Computed values

Compound; Symmetry; Functional; Atomic volume [Å³/atom]
K3H(BH4)2; P-3m1; r2SCAN+rVV10; 13.2